First-principles data

Sr2Au5Ga3 [Ibam] | r2SCAN | resistivity × MFP, worst axis: 24.4 ×10⁻¹⁶ Ω m²
K2Ti4O9 [C2/m, monoclinic], at 600 K | r2SCAN | median heat-carrier MFP: 1.5 nm | v_median of heat-carrying phonons: 2.7 km s⁻¹ | τ_median of heat-conducting phonons: 0.83 ps
Y3O2N [Pnma, orthorhombic] | r2SCAN | 4d-projected local density of states at the Fermi level per eV per yttrium atom: 0.46 | 2p-projected local density of states at the Fermi level per eV per oxygen atom: 0.054 | 2p-projected local density of states at the Fermi level per eV per nitrogen atom: 0.066
A15 Mo3Al [Pm-3n] | LDA | formation energy from the elements: -0.3 eV/atom
ordered In0.8Al0.2Sb [R3m, rhombohedral] | TM | calculated energy gap: 0.3 eV
Y3RuI3 [P21/m, monoclinic] | r2SCAN+rVV10 | nearest-neighbour Y–Ru distance: 2.70 Å | nearest-neighbour Y–I distance: 3.11 Å
ScRhCuSi2 [I-4m2] | r2SCAN | real permittivity ε′ at 633 nm: -0.07 | Im(ε) at 633 nm: 14
Ti2C [P-3m1, trigonal] | HSE06 | softest optical mode frequency at q = 0 (negative if unstable): 264.8 cm^-1
CaZnOSe [P63mc], at 300 K | r2SCAN | lattice thermal conductivity along the a axis: 5.9 W m-1 K-1 | b-direction phonon thermal conductivity kph: 5.9 W m-1 K-1 | κL along c: 4.1 W m-1 K-1
C18H36F6N4NiO6S4 [P-1, triclinic] | r2SCAN+rVV10 | average Bader volume per N atom: 8.8 Å^3 | average Bader volume per H atom: 5.8 Å^3 | average Bader volume per Ni atom: 12.1 Å^3 | average Bader volume per C atom: 7.6 Å^3 | average Bader volume per O atom: 17.6 Å^3 | average Bader volume per S atom: 16.4 Å^3
CoCrF6 [P-1, triclinic], at 600 K | r2SCAN+U | phonon frequency below which 50% of the heat is carried: 88 cm^-1 | phonon frequency below which 90% of the heat is carried: 301 cm^-1
MgCdSSe [R3m, rhombohedral] | r2SCAN | electron effective mass m*: 0.19 m₀